First-principles data

Calculations on trigonal RuCo₂Ag intermetallic [P3m1, trigonal] (6 GPa) with r2SCAN meta-GGA yield a lowest zone-centre optic mode frequency (negative when imaginary) of 68.62 cm^-1.

With DFT (PBEsol), we obtain for trigonal InGa₃P₂Sb₂ [P3m1, trigonal] (+3% biaxial strain parallel to (0001)) a lowest zone-centre optic mode frequency (negative when imaginary) of 36.88 cm^-1.